First-principles data

According to r2SCAN+rVV10, trigonal WMo2Te4Se2 (space group P3m1) has a distance to the next valence band of 0.10 eV.
At the DFT-r2SCAN level, cubic cesium heptafluoroxenate(VI) (space group P213) shows a distance to the next valence band of 0.00 eV.
According to r2SCAN+rVV10, Cs2SrPbCl6 (space group Fm-3m) has a distance to the next valence band of 1.01 eV.
At the DFT-r2SCAN level, monoclinic K2Zn3O4 (space group C2/c) shows a distance to the next valence band of 0.00 eV.
At the r2SCAN+rVV10 level, C18H32N4O4 (space group P-1) shows a distance to the next valence band of 0.00 eV.
According to DFT-r2SCAN, cubic CsBaRhH6 (space group F-43m) has a distance to the next valence band of 0.00 eV.
At the DFT-r2SCAN level, InSiO3 (space group P-31m) shows a distance to the next valence band of 0.83 eV.
At the r2SCAN+rVV10 level, monoclinic Tl2Sc2ZrSe6 (space group C2/m) shows a distance to the next valence band of 0.39 eV.